Computed values

PET-OMat-S (machine-learned potential) gives wurtzite InSb (P63mc) a unit cell volume of 146.1 Å³, a number of formula units Z of 2 and a volume per atom of 36.52 Å³. SevenNet-l3i5 (machine-learned potential) gives HfIrSi₂ (Pmma) (remark: doubtful: it relaxed to a cell whose proportions differ from the given one's by over 8%) a unit cell volume of 132.2 Å³ and a number of formula units Z of 2. vdW-DF-cx gives NaTi₂S₄ (R3m) a unit-cell volume (hexagonal axes) of 384.3 Å³ and a number of atoms in the cell of 21. PET-OMat-S (machine-learned potential) predicts that Ba₂SrTeS₂ (Cm) has a cell volume V of 843.0 Å³ and a number of formula units Z of 4. PBEsol gives zinc blende gallium phosphide a cell volume (8 atoms) of 161.0 Å³. r2SCAN gives Mn₂Si (Pnma) a volume of the conventional unit cell of 148.6 Å³ and a number of atoms in the cell of 12. r²SCAN+rVV10 predicts that Ba₈Bi₄O₃ (I4/mmm) has a unit cell volume of 1049 Å³, a number of atoms in the cell of 30 and a volume per atom of 34.98 Å³. AM05 gives RbSr₃AsSe₂ (P4/mmm) a volume of the unit cell of 254.5 Å³ and a number of atoms in the cell of 7. r²SCAN+rVV10 gives CuAgB₂O₄ (C2) a unit cell volume (16 atoms) of 178.6 Å³. r2SCAN gives titanium dioxide (P6₂22) a cell volume of 178.1 Å³ and a number of atoms in the cell of 9. mBEEF predicts that Mg₂TaN₃ (C2/c) has a volume of the conventional unit cell of 290.6 Å³ and a number of atoms in the cell of 24. PBEsol predicts that YPtAg (P2₁/m) has a conventional cell volume of 118.7 Å³, a number of formula units Z of 2 and a volume per atom of 19.78 Å³. r2SCAN gives Be2GaPTe2 (P63mc) a conventional cell volume (Z = 2) of 261.8 Å³. r²SCAN+rVV10 predicts that OsSBr₇ (Cm) has a volume of the conventional unit cell (Z = 2) of 546.7 Å³. r²SCAN+rVV10 predicts that C₆H₄ClNO₃ (P2₁/c) has a cell volume (Z = 4) of 625.8 Å³. r²SCAN+rVV10 predicts that Ag₂CdSiSeS₃ (Pmn2₁) has a unit-cell volume (16 atoms) of 362.7 Å³ and a volume per atom of 22.67 Å³.